Computed values

crystal; space group; case; theory; defect formation energy (DFE) with E_F at the center of the band gap, under defect-favoring growth conditions [eV]; ΔE_f of the interstitial (E_F at mid-gap, μ of the pure element) [eV]
Ca5Ga6O14; Cmc21, orthorhombic; interstitial Zn; the study of a defect (r²SCAN, against HSE06's band edges, with one trapped carrier's self-interaction removed); -0.07; -0.07